At the PBEsol level, CoIn2Ni5 in I4/mmm shows a volume of the conventional unit cell of 200.2 Å³ and a number of atoms in the cell of 16.
According to r2SCAN, Ir5Al3 in P4/mmm has a volume of the conventional unit cell of 109.8 Å³ and a number of atoms in the cell of 8.
According to LDA, As6BGa4In in Pm has a volume of the conventional unit cell of 257.1 Å³, a number of atoms in the cell of 12 and a volume per atom of 21.43 Å³.
According to PBEsol, CoFe3 in R-3m has a volume of the conventional unit cell (hexagonal axes, Z = 3) of 131.6 Å³.